First-principles data

Task: estimate the DD-r²SCANH with spin-orbit coupling result for Cd5OS4 (space group I-4, No. 82).
Answer: theoretical band gap 2.16 eV

Task: estimate the HSE06 result for TiVN (space group P21/c).
Answer: theoretical band gap 0.00 eV